| Formula | Symmetry | Case | Functional | Coherence length without defects in r2SCAN, with any correction for spin-orbit coupling [nm] | Spread of the superconducting gap over the Fermi surface in r2SCAN, with any correction for spin-orbit coupling [%] | Product of λ and the phonons' mean square energy [meV²] |
|---|---|---|---|---|---|---|
| Sn4Tl | R-3m, No. 166 | spin-orbit: if heavy | Eliashberg theory (on r2SCAN's linear response, with PBEsol's spin-orbit correction) | 149 | 28 | 69 |